compound & symmetry & functional & reflectance (450 nm) [%] & reflectance (550 nm) [%] & reflectance (633 nm) [%] & reflectance (650 nm) [%] \\
\hline
YMgZn₁₀ & Pmmm & r²SCAN & 63 & 63 & 62 & 62 \\
ordered Hf₀.₅Zr₀.₅NiCuAl & P4̄m2 & r²SCAN & 41 & 40 & 44 & 45 \\
ScCu5In7 & Imm2 & r²SCAN & 72 & 72 & 70 & 70 \\
La3BiTe2 & P-3m1 & r2SCAN+rVV10 & 30 & 27 & 28 & 27 \\
Hf₃Zr₃GeSb₂ & P6̄2m & r²SCAN & 37 & 58 & 62 & 61 \\
Sr₃Au₃Zn₈ & C2/m & r²SCAN & 62 & 65 & 70 & 70 \\
BaPt₂O₄ & I4₁/a & r²SCAN & 16 & 7 & 3 & 4 \\
Sc₂Fe₃Al & P6₃/mmc & r²SCAN & 54 & 54 & 57 & 58 \\
Zr₄Pd₃Pt & Pm & r²SCAN & 43 & 51 & 54 & 54 \\
Ca8Au2Sn & C2/m & r²SCAN & 53 & 55 & 61 & 61 \\
Hf₆AuAl₂ & P6̄2m & r²SCAN & 55 & 55 & 52 & 52 \\
YSb₂ & Pnma & r2SCAN+rVV10 & 59 & 53 & 49 & 49 \\